Lu7Y2Pd6Cu [P4mm] was studied in r2SCAN (remark: the magnetic order is undecided), where its net magnetization equals 0.06 Bohr magnetons per atom. Tl2CoFeO6 [R3, no. 146] was studied in HSE06, where its Heyd–Scuseria–Ernzerhof (HSE06) energy gap Eg equals 2.00 eV. Within r2SCAN, of the electrons alone, at long wavelengths, YP5O14 [C2/c] is found to have a refr. index of 1.599 and a birefringence of 0.017. BiCuSe2 [R-3m, no. 166] was studied in HSE06, where its calculated bandgap energy equals 0.59 eV.